DFT results

PBE predicts that Pd2CuAg (C2/m) has a unit cell volume of 120.9 Å³ and a number of formula units Z of 2. revPBE gives trigonal MoVTa2C2 (P3m1) a unit cell volume (6 atoms) of 78.36 Å³. SOGGA gives TiZr3 (Pmm2) a unit cell volume of 83.90 Å³ and a number of formula units Z of 1. PET-MAD-S 1.6 (machine-learned potential) gives trigonal MoSi3C4 (P3m1) a unit cell volume of 87.55 Å³ and a number of formula units Z of 1. r2SCAN+SOC gives tetragonal ZrLu2P3 (I4/mmm) a unit cell volume of 238.9 Å³ and a number of atoms in the cell of 12. PBE predicts that fcc silver has a unit cell volume (4 atoms) of 71.40 Å³. MS-B86bl predicts that NaMgCuSe2 (P2/c) has a unit cell volume (Z = 2) of 248.2 Å³ and a volume per atom of 24.82 Å³. r2SCAN gives cubic AlY4Se3 (Pm-3m) a unit cell volume (Z = 1) of 198.6 Å³. CHGNet 0.3.0 (machine-learned potential) gives AlInP2 (P-4m2) a unit cell volume of 92.15 Å³ and a number of formula units Z of 1. PBEsol gives PdAu (Pmma) a unit cell volume (Z = 2) of 63.09 Å³ and a volume per atom of 15.77 Å³. PET-OMAD-S (machine-learned potential) gives CaAlSb (I4/mmm) a unit cell volume (12 atoms) of 291.4 Å³. r2SCAN predicts that rhombohedral thallium bismuth sulfide (R-3m) has a unit cell volume (hexagonal axes) of 326.9 Å³, a number of formula units Z of 3 and a volume per atom of 27.24 Å³. r2SCAN+rVV10 gives trigonal LaH2I (P-3m1) a unit cell volume (8 atoms) of 166.1 Å³. r2SCAN+rVV10 predicts that rhombohedral BiVTa2 (R-3m) has a unit cell volume (hexagonal axes) of 4701 Å³ and a number of formula units Z of 57. PET-MAD-S 1.6 (machine-learned potential) predicts that orthorhombic In2GaP3 (Cmcm) has a unit cell volume (Z = 4) of 554.4 Å³. r2SCAN+U+rVV10 predicts that KCu3O4 (Cmmm) has a unit cell volume of 223.4 Å³ and a number of formula units Z of 2. EAM (force field) predicts that monoclinic Cu2NiCo3 (Cm) has a unit cell volume of 135.7 Å³ and a number of atoms in the cell of 12. r2SCAN gives orthorhombic Cd4BeS2Se3 (Imm2) a unit cell volume (20 atoms) of 496.6 Å³. PET-OMat-S (machine-learned potential) predicts that tetragonal NiPtCo2 (P4/mmm) has a unit cell volume (Z = 1) of 48.74 Å³. r2SCAN predicts that cubic Ni4LaMg (F-43m) has a unit cell volume of 353.8 Å³ and a number of atoms in the cell of 24. r2SCAN gives monoclinic In7Sc3 (C2/m) a unit cell volume (Z = 2) of 453.6 Å³. r2SCAN gives CdGeN2 (Pna21) a unit cell volume of 209.9 Å³ and a number of atoms in the cell of 16. PBEsol gives hexagonal Al5Mo (P6_322) a unit cell volume of 182.4 Å³ and a number of formula units Z of 2. r2SCAN+D3(BJ) gives orthorhombic ZnZr2Si (Amm2) a unit cell volume of 144.8 Å³ and a number of atoms in the cell of 8.